Computed values

With GAM, we obtain for the (100) surface plane of potassium cuprate(III) in Cmcm (6.7 Å film) a CBM depth below vacuum of 3.67 eV.

Calculations on the (106) surface plane of tellurite (tellurium dioxide) (O (out of TeO) termination above TeO (out of TeO2), O, O (out of TeO2), Te (out of TeO) and TeO, from the bulk band edges) with r²SCAN+rVV10 yield a CBM depth below vacuum of 3.59 eV.

Calculations on Cu2HfSe2Te(110) surface in C2/m (7.7 Å film) with GGA-PBEsol yield a CBM depth below vacuum of 4.23 eV.

Calculations on CsCrP2O7(001) surface in P2_1/c (O termination above O and Cs, from the bulk band edges) with HSE yield a CBM depth below vacuum of 2.94 eV.

Calculations on the (010) surface of Ca3SiO in Pnma (ending in half a plane of Ca over CaSi, from the bulk band edges) with r²SCAN (remark: The ionisation energy lies outside the usual range, so it may be wrong) yield a CBM depth below vacuum of 1.71 eV.

With HSE, we obtain for Cs3W2Cl9(10-11) surface in P6_3/mmc (Cl termination above Cs, from the bulk band edges) a CBM depth below vacuum of 2.03 eV.

With r²SCAN, we obtain for FeRuO4(10-1) surface in P2_1/c (2 O termination above FeRu, from the bulk band edges) a CBM depth below vacuum of 6.59 eV.

Calculations on huntite-type yttrium gallium borate(01-12) surface (O termination above YBO (out of YGaB2O2) and O, from the bulk band edges) with r²SCAN yield a CBM depth below vacuum of 1.85 eV.

With r²SCAN, we obtain for the (011) surface of MgSn2F6 in P21/c (ending in F over Sn, from the bulk band edges) a CBM depth below vacuum of 2.81 eV.

Calculations on Cu2CdSiTeS3(11-1) surface in Cm (a half-occupied layer of Cd termination above S, from the bulk band edges) with HSE yield a CBM depth below vacuum of 3.88 eV.

Calculations on an isolated sheet of Pb2SeTe with r²SCAN yield a CBM depth below vacuum of 3.36 eV.

Calculations on an isolated sheet of SnTeS4 in P2/m (1 layer) with HSE06+D3 yield a CBM depth below vacuum of 4.86 eV.